[DFT (r2SCAN)] TaInN [I4/mmm]: unit-cell volume (Z = 4) = 183.7 Å³
[DFT (r2SCAN)] CdCsAs [C2/m]: unit-cell volume (12 atoms) = 441.2 Å³, volume per atom = 36.77 Å³
[DFT-PBEsol] BiTa3N4O4 [Cm]: unit-cell volume = 339.7 Å³, number of formula units Z = 2
[MACE-MPA-0 (machine-learned potential)] PtMnP [P-62m]: unit-cell volume = 130.1 Å³, number of formula units Z = 3
[hybrid DFT (HSE06)] SnHgCu2Te4 [Aem2]: unit-cell volume = 970.9 Å³, number of atoms in the cell = 32
[DFT (r2SCAN)] ordered Mg0.2Cd0.8Te [R3m]: unit-cell volume (hexagonal axes) = 1049 Å³, number of atoms in the cell = 30
[SCAN] IrRhPb4 [P4/mmm]: unit-cell volume (6 atoms) = 141.8 Å³
[r²SCAN+U+rVV10] WSnCoO6 [P-31c]: unit-cell volume = 199.1 Å³, number of atoms in the cell = 18
[DFT (r2SCAN)] CuIrLi2 [Pmmm]: unit-cell volume = 50.44 Å³, number of atoms in the cell = 4
[DFT (r2SCAN)] Mg2BaN2 [P-3m1]: unit-cell volume = 78.55 Å³, number of atoms in the cell = 5, volume per atom = 15.71 Å³
[DFT (r2SCAN)] Ir3La5Ba [Pnma]: unit-cell volume = 1275 Å³, number of atoms in the cell = 36
[Stillinger-Weber (force field)] ordered Cd0.5Zn0.5Se [P6_3mc]: unit-cell volume = 200.6 Å³, number of atoms in the cell = 8
[DFT-PBEsol] Al10Ni2ScHf [I4/mmm]: unit-cell volume = 444.6 Å³, number of formula units Z = 2, volume per atom = 15.88 Å³
[SevenNet-l3i5 (machine-learned potential)] Ag2HCl [R-3m]: unit-cell volume (hexagonal axes) = 192.5 Å³, number of atoms in the cell = 12
[DFT (r2SCAN)] Hf2BiLaO7 [P3_121]: unit-cell volume (66 atoms) = 951.1 Å³, volume per atom = 14.41 Å³
[DFT-PBEsol] GaIn3N4 [I-42m]: unit-cell volume = 229.8 Å³, number of formula units Z = 2, volume per atom = 14.36 Å³
[DFT (r2SCAN)] Sc2BC2 [I4/mmm]: unit-cell volume (Z = 2) = 118.4 Å³
[DFT-PBEsol] ordered Mg0.5Zn0.5O [P3m1]: unit-cell volume (16 atoms) = 189.7 Å³
[PET-OMat-S (machine-learned potential)] TiCu2Sr2Se5 [C2/m]: unit-cell volume = 464.7 Å³, number of atoms in the cell = 20
[r²SCAN+D3(BJ)-ATM] PtRu2 [Immm]: unit-cell volume = 84.12 Å³, number of atoms in the cell = 6
[DFT (r2SCAN)] Al2Ga2NaK [P4mm]: unit-cell volume = 147.6 Å³, number of formula units Z = 1
[DFT (r2SCAN)] InAlLu2O6 [P2_1/c]: unit-cell volume = 224.2 Å³, number of atoms in the cell = 20
[r²SCAN+rVV10] BiLaS3 [P2_1/m]: unit-cell volume (Z = 2) = 259.7 Å³
[DFT (r2SCAN)] Mn2EuSb2 [P-3m1] (remark: not the ground state; doubtful): unit-cell volume = 139.4 Å³, number of formula units Z = 1
[optB86b-vdW] Sn5Sr [P6/mmm]: unit-cell volume (6 atoms) = 170.3 Å³
[DFT (r2SCAN)] elpasolite Cs2NaScF6 [Fm-3m]: unit-cell volume = 686.8 Å³, number of formula units Z = 4
[N12] MnK2I5Cl [I4mm]: unit-cell volume = 667.1 Å³, number of formula units Z = 2
[r²SCAN+rVV10] WSc2MgTe6 [P1]: unit-cell volume (30 atoms) = 840.9 Å³
[DFT-PBEsol] TaSiC2 [P63mc]: unit-cell volume (8 atoms) = 97.18 Å³
[r²SCAN+U] Rh3FeZn2O8 [R-3m]: unit-cell volume (hexagonal axes) = 459.1 Å³, number of atoms in the cell = 42
[DFT-PBEsol] Sr4Al2Ge2AsP [Pm]: unit-cell volume = 282.2 Å³, number of atoms in the cell = 10, volume per atom = 28.22 Å³
[SevenNet-0 (machine-learned potential)] RhFeTa4 [P4/mcc]: unit-cell volume (12 atoms) = 197.1 Å³